Calculated properties

GeSe2 (space group No. 43), holes / r²SCAN+SOC (remark: The holes are so heavy that they may hop rather than move in bands, which the calculation assumes) / S at carrier concentration 1e+18 cm⁻³ and T = 300 K 725 μV K⁻¹ / S at carrier concentration 1e+19 cm⁻³ and T = 300 K 527 μV K⁻¹ / S at carrier concentration 1e+20 cm⁻³ and T = 300 K 330 μV K⁻¹ / S at carrier concentration 1e+21 cm⁻³ and T = 300 K 144 μV K⁻¹
BaZnCr2O8 (space group No. 148), electrons / r²SCAN+SOC (remark: The electrons are so heavy that they may hop rather than move in bands, which the calculation assumes) / S at carrier concentration 1e+18 cm⁻³ and T = 300 K -761 μV K⁻¹ / S at carrier concentration 1e+19 cm⁻³ and T = 300 K -563 μV K⁻¹ / S at carrier concentration 1e+20 cm⁻³ and T = 300 K -364 μV K⁻¹ / S at carrier concentration 1e+21 cm⁻³ and T = 300 K -167 μV K⁻¹
As2Te2S (space group P-1), electrons / r²SCAN+SOC (remark: The undoped crystal's own electrons and holes change the coefficient by 10 μV/K or more up to 10¹⁸ per cm³ at 600 K and up to 10¹⁹ at 900 K, and the second set's often at heavier doping and lower temperature too. Those values hang on the gap, and on giving electrons and holes the same relaxation time. r2SCAN usually makes a gap too narrow. HSE06 gives these bands a gap of 0.74 eV) / S at carrier concentration 1e+18 cm⁻³ and T = 300 K -461 μV K⁻¹ / S at carrier concentration 1e+19 cm⁻³ and T = 300 K -270 μV K⁻¹ / S at carrier concentration 1e+20 cm⁻³ and T = 300 K -119 μV K⁻¹ / S at carrier concentration 1e+21 cm⁻³ and T = 300 K -26 μV K⁻¹
BiTaO4 (space group I41/a), electrons / HSE06+SOC / S at carrier concentration 1e+18 cm⁻³ and T = 300 K -742 μV K⁻¹ / S at carrier concentration 1e+19 cm⁻³ and T = 300 K -544 μV K⁻¹ / S at carrier concentration 1e+20 cm⁻³ and T = 300 K -347 μV K⁻¹ / S at carrier concentration 1e+21 cm⁻³ and T = 300 K -159 μV K⁻¹